Calculated properties

We ran r2SCAN meta-GGA on orthorhombic Ba2TmCu3O7 and found that its cell volume per atom is 13 Å³/atom.
When Rb2NaMoOF5 (Fmm2, no. 42) is calculated with r2SCAN+U, the cell volume per atom is 16 Å³/atom.
When HfTiMoPd (F-43m, no. 216) is calculated with DFT (PBEsol), the cell volume per atom is 16 Å³/atom.
When Cd(HF)F2·H2O (Cmc2_1, no. 36) is calculated with HSE06+D3, the cell volume per atom is 11 Å³/atom.